First-principles data

HSE06+D3 run on rhombohedral GaGeS [R-3m, #166] finished: unit-cell volume (hexagonal axes, Z = 6) = 388.1 Å³
HSE06 run on orthorhombic Rh2PtCu2Al3 [Cmm2, #35] finished: unit-cell volume = 215.8 Å³, number of atoms in the cell = 16
r2SCAN run on tetragonal ordered Hf0.5Zr0.5Au [P4mm, #99] finished: unit-cell volume = 78.44 Å³, number of atoms in the cell = 4
SevenNet-0 (machine-learned potential) run on orthorhombic Ba2Si3Ge [C222, #21] finished: unit-cell volume = 644.8 Å³, number of formula units Z = 4
r2SCAN run on orthorhombic La4NiIn3 [Pmm2, #25] finished: unit-cell volume (8 atoms) = 243.0 Å³
r2SCAN run on orthorhombic NbSi [Cmmm, #65] finished: unit-cell volume (4 atoms) = 62.71 Å³, volume per atom = 15.68 Å³
WC run on hexagonal NaNbS2 [P-6m2, #187] finished: unit-cell volume = 70.79 Å³, number of atoms in the cell = 4, volume per atom = 17.70 Å³
PET-OMAD-S (machine-learned potential) run on monoclinic YSc2AlN4 [P2/m, #10] finished: unit-cell volume (8 atoms) = 90.93 Å³
AM05 run on trigonal AgPd [P3m1, #156] finished: unit-cell volume = 62.14 Å³, number of atoms in the cell = 4
r²SCAN+U+rVV10 run on monoclinic CoPO2Cl3 [P21/c, #14] finished: unit-cell volume = 560.6 Å³, number of formula units Z = 4
r²SCAN+rVV10 run on rhombohedral KH3ClF3 [R3, #146] finished: unit-cell volume (hexagonal axes, 24 atoms) = 373.9 Å³
r2SCAN run on trigonal LiAgGa2O4 [P-3m1, #164] finished: unit-cell volume = 82.80 Å³, number of atoms in the cell = 8
r²SCAN+rVV10 run on monoclinic ordered Ba2AsBr0.5Cl0.5 [P2/m, #10] finished: unit-cell volume (8 atoms) = 296.2 Å³
r²SCAN+rVV10 run on rhombohedral CaSnSe3 [R-3, #148] finished: unit-cell volume (hexagonal axes) = 820.2 Å³, number of formula units Z = 6, volume per atom = 27.34 Å³
PBE run on tetragonal CsTiF4 [P4/mmm, #123] finished: unit-cell volume (6 atoms) = 109.9 Å³, volume per atom = 18.31 Å³
r2SCAN run on monoclinic thallium(I) tungstate (Tl2WO4) [C2, #5] finished: unit-cell volume (Z = 4) = 552.2 Å³, volume per atom = 19.72 Å³
r2SCAN run on monoclinic ordered Hf0.5Zr0.5SiO4 [Cm, #8] finished: unit-cell volume = 289.2 Å³, number of atoms in the cell = 24
SevenNet-l3i5 (machine-learned potential) run on tetragonal hafnium orthosilicate (HfSiO4) [P-4m2, #115] finished: unit-cell volume = 61.90 Å³, number of formula units Z = 1
rev-vdW-DF2 run on SnGeZrF8 [Cm] finished: unit-cell volume (22 atoms) = 365.3 Å³, volume per atom = 16.60 Å³
PBE+D3(BJ) run on Sb [P63/mmc] finished: unit-cell volume (2 atoms) = 57.28 Å³
BLYP run on Pd3FeCu2 [P4/mmm] finished: unit-cell volume = 87.82 Å³, number of atoms in the cell = 6
r2SCAN run on trigonal PbAl2Si2O8 [P-3, #147] finished: unit-cell volume = 180.0 Å³, number of atoms in the cell = 13, volume per atom = 13.85 Å³
HSE06 run on L12 PuAl3 (remark: not the ground state) finished: unit-cell volume = 76.92 Å³, number of atoms in the cell = 4
r2SCAN run on tetragonal AgSn [I41/amd, #141] finished: unit-cell volume (8 atoms) = 173.5 Å³, volume per atom = 21.69 Å³
r²SCAN+rVV10 run on NbSe2I2 [C2/m] finished: unit-cell volume = 609.0 Å³, number of formula units Z = 4, volume per atom = 30.45 Å³
MACE-MPA-0 (machine-learned potential) run on cubic perovskite SrTaO3 [Pm-3m, #221] finished: unit-cell volume = 66.98 Å³, number of formula units Z = 1, volume per atom = 13.40 Å³
AM05 run on tetragonal BaNiSi [P4/nmm, #129] finished: unit-cell volume (Z = 2) = 156.7 Å³
PBE0 run on orthorhombic BeSiO3 [Aem2, #39] finished: unit-cell volume (Z = 4) = 211.4 Å³, volume per atom = 10.57 Å³
LDA run on rhombohedral ordered Si0.5Ge0.2Sn0.3 [R3m, #160] finished: unit-cell volume (hexagonal axes, 30 atoms) = 705.9 Å³, volume per atom = 23.53 Å³
PBE+D3(BJ) run on W3ReS8 [P-6m2] finished: unit-cell volume (Z = 1) = 207.3 Å³, volume per atom = 17.27 Å³
LDA run on PtGe2 [Fm-3m] finished: unit-cell volume = 210.9 Å³, number of formula units Z = 4
PBE+U run on Sr2InCrO5 [Ima2] finished: unit-cell volume = 525.2 Å³, number of atoms in the cell = 36, volume per atom = 14.59 Å³